AsBaS3 (P21/c, no. 14), valence-band holes
functional: HSE06 + spin-orbit coupling
Seebeck coefficient at room temperature and a carrier concentration of 1e+18 cm⁻³: 696 μV/K
Seebeck coefficient at room temperature and a carrier concentration of 1e+19 cm⁻³: 498 μV/K
Seebeck coefficient at room temperature and a carrier concentration of 1e+20 cm⁻³: 303 μV/K
Seebeck coefficient at room temperature and a carrier concentration of 1e+21 cm⁻³: 124 μV/K

Zr-Pd-Al-Bi compound Zr2Pd2AlBi (I-42d, no. 122), conduction electrons
functional: HSE06 + spin-orbit coupling
Seebeck coefficient at room temperature and a carrier concentration of 1e+18 cm⁻³: -472 μV/K
Seebeck coefficient at room temperature and a carrier concentration of 1e+19 cm⁻³: -283 μV/K
Seebeck coefficient at room temperature and a carrier concentration of 1e+20 cm⁻³: -146 μV/K
Seebeck coefficient at room temperature and a carrier concentration of 1e+21 cm⁻³: -39 μV/K

Ba2AgBi (Fm-3m), holes
functional: HSE06 + spin-orbit coupling
Seebeck coefficient at room temperature and a carrier concentration of 1e+18 cm⁻³: 388 μV/K
Seebeck coefficient at room temperature and a carrier concentration of 1e+19 cm⁻³: 280 μV/K
Seebeck coefficient at room temperature and a carrier concentration of 1e+20 cm⁻³: 107 μV/K
Seebeck coefficient at room temperature and a carrier concentration of 1e+21 cm⁻³: 45 μV/K

gallium aluminum antimonide (Ga2AlSb3) (I-4m2, no. 119), conduction electrons
functional: r²SCAN + spin-orbit coupling
remark: The undoped crystal's own electrons and holes change the coefficient by 10 μV/K or more up to 10¹⁸ per cm³ at 900 K, and the second set's often at heavier doping and lower temperature too. Those values hang on the gap, and on giving electrons and holes the same relaxation time. r2SCAN usually makes a gap too narrow. HSE06 gives these bands a gap of 0.96 eV
Seebeck coefficient at room temperature and a carrier concentration of 1e+18 cm⁻³: -341 μV/K
Seebeck coefficient at room temperature and a carrier concentration of 1e+19 cm⁻³: -229 μV/K
Seebeck coefficient at room temperature and a carrier concentration of 1e+20 cm⁻³: -101 μV/K
Seebeck coefficient at room temperature and a carrier concentration of 1e+21 cm⁻³: -31 μV/K

zinc zirconium niobium oxide (ZnZrNb2O8) (P2, no. 3), conduction electrons
functional: HSE06 + spin-orbit coupling
Seebeck coefficient at room temperature and a carrier concentration of 1e+18 cm⁻³: -676 μV/K
Seebeck coefficient at room temperature and a carrier concentration of 1e+19 cm⁻³: -478 μV/K
Seebeck coefficient at room temperature and a carrier concentration of 1e+20 cm⁻³: -284 μV/K
Seebeck coefficient at room temperature and a carrier concentration of 1e+21 cm⁻³: -119 μV/K

strontium calcium telluride (Sr5CaTe6) (C2/m, no. 12), conduction electrons
functional: HSE06 + spin-orbit coupling
Seebeck coefficient at room temperature and a carrier concentration of 1e+18 cm⁻³: -478 μV/K
Seebeck coefficient at room temperature and a carrier concentration of 1e+19 cm⁻³: -283 μV/K
Seebeck coefficient at room temperature and a carrier concentration of 1e+20 cm⁻³: -113 μV/K
Seebeck coefficient at room temperature and a carrier concentration of 1e+21 cm⁻³: -24 μV/K

rubidium silver sulfide (RbAg3S2) (C2/m, no. 12), conduction electrons
functional: HSE06 + spin-orbit coupling
Seebeck coefficient at room temperature and a carrier concentration of 1e+18 cm⁻³: -326 μV/K
Seebeck coefficient at room temperature and a carrier concentration of 1e+19 cm⁻³: -147 μV/K
Seebeck coefficient at room temperature and a carrier concentration of 1e+20 cm⁻³: -43 μV/K

KLiSO4 (P31c), electrons
functional: r²SCAN + spin-orbit coupling
Seebeck coefficient at room temperature and a carrier concentration of 1e+18 cm⁻³: -429 μV/K
Seebeck coefficient at room temperature and a carrier concentration of 1e+19 cm⁻³: -236 μV/K
Seebeck coefficient at room temperature and a carrier concentration of 1e+20 cm⁻³: -82 μV/K

gold indium sulfide (AuInS2) (P63/mmc, no. 194), conduction electrons
functional: r²SCAN + spin-orbit coupling
Seebeck coefficient at room temperature and a carrier concentration of 1e+18 cm⁻³: -311 μV/K
Seebeck coefficient at room temperature and a carrier concentration of 1e+19 cm⁻³: -138 μV/K
Seebeck coefficient at room temperature and a carrier concentration of 1e+20 cm⁻³: -79 μV/K

ordered Ga0.25Al0.75As (P-43m, no. 215), conduction electrons
functional: r²SCAN + spin-orbit coupling
Seebeck coefficient at room temperature and a carrier concentration of 1e+18 cm⁻³: -263 μV/K
Seebeck coefficient at room temperature and a carrier concentration of 1e+19 cm⁻³: -104 μV/K
Seebeck coefficient at room temperature and a carrier concentration of 1e+20 cm⁻³: -65 μV/K

Li-Pr-Bi compound Li3PrBi2 (P-3m1, no. 164), valence-band holes
functional: r²SCAN + spin-orbit coupling
remark: The undoped crystal's own electrons and holes change the coefficient by 10 μV/K or more up to 10²⁰ per cm³ at 300 K, up to 10²⁰ at 600 K and up to 10²⁰ at 900 K, and the second set's often at heavier doping and lower temperature too. Those values, of which some even have their sign reversed, hang on the overlap, and on giving electrons and holes the same relaxation time. r2SCAN can close a real gap. In the DFT code and without spin-orbit coupling, HSE06 gives these bands no gap
Seebeck coefficient at room temperature and a carrier concentration of 1e+18 cm⁻³: -13 μV/K
Seebeck coefficient at room temperature and a carrier concentration of 1e+19 cm⁻³: -12 μV/K
Seebeck coefficient at room temperature and a carrier concentration of 1e+20 cm⁻³: -8 μV/K
Seebeck coefficient at room temperature and a carrier concentration of 1e+21 cm⁻³: 17 μV/K

ordered CaZr0.5Ti0.5SiO5 (P-1, no. 2), valence-band holes
functional: HSE06 + spin-orbit coupling
Seebeck coefficient at room temperature and a carrier concentration of 1e+18 cm⁻³: 683 μV/K
Seebeck coefficient at room temperature and a carrier concentration of 1e+19 cm⁻³: 485 μV/K
Seebeck coefficient at room temperature and a carrier concentration of 1e+20 cm⁻³: 290 μV/K
Seebeck coefficient at room temperature and a carrier concentration of 1e+21 cm⁻³: 124 μV/K